First-principles data

Formula  Space group  Functional  Result
PtPd$_9$Nb$_2$  P4/mmm, #123  DFT (r2SCAN)  unscreened Drude ħω_p 3.50 eV; minimum unscreened plasma energy over polarizations 2.05 eV; lowest bulk plasmon energy 8.64 eV; quasi-static Q$_{LSPR}$ (−ε$_1$/ε$_2$) at 633 nm 0.10; fraction of incident sunlight absorbed by an opaque specimen 35 %; visible transmittance T$_{vis}$ at a film thickness of 10 nm 12 %
Sr2Mg3ZnGe4  P-4m2  DFT (r2SCAN)  unscreened Drude ħω_p 4.78 eV; minimum unscreened plasma energy over polarizations 0.72 eV; lowest bulk plasmon energy 12.81 eV; fraction of incident sunlight absorbed by an opaque specimen 47 %; visible transmittance T$_{vis}$ at a film thickness of 10 nm 29 %; hyperbolic window width 1.11 eV
ScPd8Te2  Immm  DFT (r2SCAN)  unscreened Drude ħω_p 3.14 eV; minimum unscreened plasma energy over polarizations 2.68 eV; lowest bulk plasmon energy 11.27 eV; fraction of incident sunlight absorbed by an opaque specimen 45 %; visible transmittance T$_{vis}$ at a film thickness of 10 nm 24 %; hyperbolic window width 0.00 eV
Pd$_5$NiAs$_4$  C2/m, #12  DFT (r2SCAN)  unscreened Drude ħω_p 4.43 eV; minimum unscreened plasma energy over polarizations 3.87 eV; lowest bulk plasmon energy 16.75 eV; quasi-static Q$_{LSPR}$ (−ε$_1$/ε$_2$) at 633 nm 0.52; fraction of incident sunlight absorbed by an opaque specimen 35 %; visible transmittance T$_{vis}$ at a film thickness of 10 nm 28 %
La$_6$As$_3$P$_2$S  C2/m, #12  r²SCAN+rVV10  unscreened Drude ħω_p 2.89 eV; minimum unscreened plasma energy over polarizations 2.82 eV; lowest bulk plasmon energy 0.87 eV; width of the transparent region above the plasmon frequency 0.36 eV; fraction of incident sunlight absorbed by an opaque specimen 67 %; visible transmittance T$_{vis}$ at a film thickness of 10 nm 49 %
AlZr$_2$Y  Cmcm, #63  DFT (r2SCAN)  unscreened Drude ħω_p 2.86 eV; minimum unscreened plasma energy over polarizations 2.27 eV; lowest bulk plasmon energy 13.92 eV; quasi-static Q$_{LSPR}$ (−ε$_1$/ε$_2$) at 633 nm 0.27; fraction of incident sunlight absorbed by an opaque specimen 39 %; visible transmittance T$_{vis}$ at a film thickness of 10 nm 31 %
AuMoTa  P2$_1$/m, #11  DFT (r2SCAN)  unscreened Drude ħω_p 3.09 eV; minimum unscreened plasma energy over polarizations 2.63 eV; lowest bulk plasmon energy 14.02 eV; fraction of incident sunlight absorbed by an opaque specimen 44 %; visible transmittance T$_{vis}$ at a film thickness of 10 nm 17 %; hyperbolic window width 0.00 eV
IrCaO$_3$  R-3c, #167  DFT (r2SCAN)  unscreened Drude ħω_p 2.30 eV; minimum unscreened plasma energy over polarizations 2.07 eV; lowest bulk plasmon energy 1.27 eV; width of the transparent region above the plasmon frequency 0.51 eV; fraction of incident sunlight absorbed by an opaque specimen 67 %; visible transmittance T$_{vis}$ at a film thickness of 10 nm 57 %
ScRhSn  P63/mmc  DFT (r2SCAN)  unscreened Drude ħω_p 5.13 eV; minimum unscreened plasma energy over polarizations 4.48 eV; lowest bulk plasmon energy 15.01 eV; fraction of incident sunlight absorbed by an opaque specimen 47 %; visible transmittance T$_{vis}$ at a film thickness of 10 nm 31 %; hyperbolic window width 0.00 eV
Ga$_2$Pd$_3$Ba  P6/mmm, #191  DFT (r2SCAN)  unscreened Drude ħω_p 4.74 eV; minimum unscreened plasma energy over polarizations 2.56 eV; lowest bulk plasmon energy 11.27 eV; quasi-static Q$_{LSPR}$ (−ε$_1$/ε$_2$) at 633 nm 0.62; fraction of incident sunlight absorbed by an opaque specimen 40 %
Ga$_5$RhSc$_3$  P-62m, #189  DFT (r2SCAN)  unscreened Drude ħω_p 3.25 eV; lowest bulk plasmon energy 14.90 eV; fraction of incident sunlight absorbed by an opaque specimen 47 %; visible transmittance T$_{vis}$ at a film thickness of 10 nm 19 %; hyperbolic window width 0.00 eV; average imaginary part of the interband relative permittivity (800–2500 nm) 29
Sn$_4$Sb$_2$AsSe  Fmm2, #42  r²SCAN+rVV10  unscreened Drude ħω_p 5.34 eV; minimum unscreened plasma energy over polarizations 4.53 eV; lowest bulk plasmon energy 15.19 eV; quasi-static Q$_{LSPR}$ (−ε$_1$/ε$_2$) at 633 nm 0.24; fraction of incident sunlight absorbed by an opaque specimen 30 %; visible transmittance T$_{vis}$ at a film thickness of 10 nm 13 %